Simulation summary

| Crystal | Functional | Remark | Calculated forbidden gap width of the dielectric [eV] |
|---|---|---|---|
| 1L WS$_2$/amorphous Ge$_x$Zr$_{1-x}$O$_2$ (x = 0.7) interface | dielectric-dependent PBE0 | a learned potential made the glass; this method failed its lab check | 6.341 |